Computed values

Crystal	Symmetry	System	Functional	Remark	Result
YCu₄Al₈	I4/mmm, No. 139	-	DFT (r2SCAN)	-	percentage lattice strain Δa/a at 1% volume dilatation 0.33; percent c-axis strain at 1% volumetric strain 0.34
Ca₂Pt₄InAl₃	P4̄m2, No. 115	-	DFT (r2SCAN)	-	volume per atom 19.6 Å³ per atom
Ti₂Cu₃Al	Cmmm, No. 65	-	AM05	-	DOS within ~0.2 eV of E_F 0.838 states/eV per atom; spin polarisation of the electronic states near the Fermi level 6.71 %; largest atomic spin magnetic moment 0.519 μ_B
Cu₄PdS₄	I4̄2m, No. 121	-	DFT (r2SCAN)	-	spectral extent of optical hyperbolicity 0.00 eV; average imaginary part of the interband relative permittivity (800–2500 nm) 29
C16H12I2	R-3m	-	r²SCAN+rVV10	-	average Bader charge of C -0.04 e; average Bader charge of H 0.06 e; average Bader charge of I -0.05 e
Cu₂AuZn	P4/mmm, No. 123	-	DFT (r2SCAN)	-	C_abs/V of a small sphere in water (400–700 nm) 25 μm²/μm³; C_abs/V of a small sphere in water (700–1350 nm) 1.1 μm²/μm³
SnPb₂STe₂	Imm2, No. 44	-	revM06	-	calculated electronic band gap 1.73 eV
ZnGa₂S₄	P4̄2m, No. 111	gallium vacancy defect	r²SCAN with HSE06 band edges	further charges may be stable	zero-phonon line for electron capture in charge state +1 1.74 eV; relaxation energy E_rel (electron capture, initial charge +1) 1.59 eV; mean phonon energy ħω for electron capture at q = +1 24 meV; lower bound on the Huang–Rhys factor S for electron capture in charge state +1 66.8; classical electron capture barrier for charge state +1 0.00 eV
KTl₂RuBr₆	R3̄, No. 148	-	r²SCAN+rVV10	-	shortest Ru–Br bond length 2.51 Å; shortest K–Br bond length 3.16 Å; shortest Tl–Br bond length 3.34 Å
MgPbSn4S6	P2/m	-	DFT-PBEsol	-	enthalpy of formation -0.62 eV/atom
CdB2GeO6	R-3	Bi substituting for Cd, 1 in 4	DFT (r2SCAN)	-	unit-cell parameter a 4.732 Å; unit-cell parameter c 15.62 Å; average distance from the dopant site to its 6 nearest neighbors 2.390 Å; volumetric strain based on volume per atom 4.124 %
Ge/Hg0.125Zn0.875S0.3125Se0.6875 on GaAs(110)	-	-	HSE06 + SOC	this method failed a lab check: barrier for electrons	electron barrier from Ge into Hg₀.₁₂₅Zn₀.₈₇₅S₀.₃₁₂₅Se₀.₆₈₇₅ -0.180 eV
Ti2Cu2GeSiSb2	P-4m2	-	PBEsol+DMFT	-	largest long-lived d-shell local moment in the paramagnetic state 0.057 μ_B; maximum equal-time d-shell moment 1.638 μ_B; quasiparticle mass renormalization 1.097
CrSe₂	Pa3̄, No. 205	-	DFT (r2SCAN)	-	wavenumber of the lowest-lying optical phonon at the Brillouin zone centre (negative if imaginary) 93.85 cm⁻¹
ScZr₃O	Pm3̄m, No. 221	-	r²SCAN with the coupling to phonons	-	γ (r2SCAN, with SOC correction if any) 21.95 mJ/(mol K²)
K2NaUBr6	P21/c	-	r²SCAN+U	-	calculated minimum vertical gap between the valence and conduction bands 2.63 eV; calculated E_g (with SOC) 2.43 eV
Pna2₁ BiInO₃(110) with a Pa3̄ RuSe₂(100) overlayer	-	-	r²SCAN+rVV10 with HSE06 band edges	-	hole barrier from RuSe₂ into BiInO₃ 0.88 eV
HfGeS₃	Pnma, No. 62	-	r²SCAN+rVV10	-	elastic constant C44 14.9 GPa; elastic constant C55 16.0 GPa; elastic constant C66 29.4 GPa
Ta₂CoAl₃	R3̄m, No. 166	(011̄2) face, outermost layer half a plane of Ta, subsurface 2 Al	DFT (r2SCAN)	-	work function Φ 4.09 eV
Er₂Co₃Ga₉	Cmcm, No. 63	-	DFT (r2SCAN)	-	mean Er Bader volume 15.2 Å3; mean Co Bader volume 14.1 Å3; mean Ga Bader volume 15.5 Å3
C₁₇H₁₅ClO₃S	P1̄, No. 2	-	r²SCAN+rVV10 shifted to the HSE06 gap	-	static refractive index n(0) 1.81; high-frequency dielectric constant ε_∞ 3.28; refractive index at 589 nm 1.86; birefringence Δn at long wavelengths 0.254; birefringence at 589 nm 0.287; V-number 21
ZrNb₂Pd₉	I4/mmm, No. 139	-	DFT (r2SCAN)	-	enthalpy of formation -0.56 eV/atom
Y₅Rh₆In	Immm, No. 71	-	DFT (r2SCAN)	-	shortest Y–Rh bond length 2.83 Å; shortest Rh–In bond length 2.91 Å
P6₃/mmc Mg(0001)/P3̄m1 CaMg₂Bi₂(0001) interface	-	-	r²SCAN+rVV10 with HSE06 band edges	this method failed a lab check: a barrier's change between two metals on one substrate	Schottky barrier to the conduction band 0.801 eV
PbCdZnF6	P-31c	-	r²SCAN shifted to the HSE06 gap	-	static refractive index n(0) 1.62; high-frequency dielectric constant ε_∞ 2.63; refractive index at 589 nm 1.64; birefringence Δn at long wavelengths 0.010; birefringence at 589 nm 0.009; V-number 41
LaNiRh2Ga4	R-3m	-	DFT (r2SCAN)	-	enthalpy of formation -0.67 eV/atom
BiZn2ScO6	R3	at 600 K	DFT (r2SCAN)	-	lattice thermal conductivity along the a axis within a single 100 nm grain 1.6 W m-1 K-1; intragranular κ_lat along the b axis (grain size 100 nm) 1.6 W m-1 K-1; intragrain lattice thermal conductivity along c for a grain size of 100 nm 1.6 W m-1 K-1
Y₃ScZn₂	P4/mmm, No. 123	-	DFT (r2SCAN)	-	density of electronic states at ε_F 0.83 per eV per atom
MgCdZn₂O₄	I4̄2m, No. 121	hole carriers	r²SCAN + SOC	-	thermoelectric power at 900 K and a carrier density of 1e+18 cm⁻³ 814 μV K⁻¹; thermoelectric power at 900 K and a carrier density of 1e+19 cm⁻³ 625 μV K⁻¹; thermoelectric power at 900 K and a carrier density of 1e+20 cm⁻³ 428 μV K⁻¹; thermoelectric power at 900 K and a carrier density of 1e+21 cm⁻³ 241 μV K⁻¹
Cs₂KScBr₆	Fm3̄m, No. 225	-	r²SCAN+rVV10	-	enthalpy of formation -2.04 eV/atom
Cs2CePu2Se6	C2/m	-	r²SCAN+rVV10	-	spacing between the uppermost valence band and the next one of like spin 0.00 eV; energy offset to the valence-band maximum of the other spin channel 1.03 eV
Pb9As4S15	R3m	-	r²SCAN+rVV10	-	enthalpy of formation -0.50 eV/atom